Computed values

When tetragonal In₆ZrMg [P4/mmm] is calculated with r2SCAN, the maximum ρλ over the transport axes is 15.5 ×10⁻¹⁶ Ω m².

We ran r²SCAN+rVV10 shifted to the HSE06 gap on K2ZnSiTe4 [I-42m] and found that its calculated excess of the optical onset over the energy gap is 0.78 eV, its photon energy hν at the 10 per micron onset of direct absorption is 2.78 eV, its α_dir(589 nm) is 0.039 per μm and its theoretical maximum power conversion efficiency of a 0.5 μm thick solar cell from direct absorption is 10.4 %.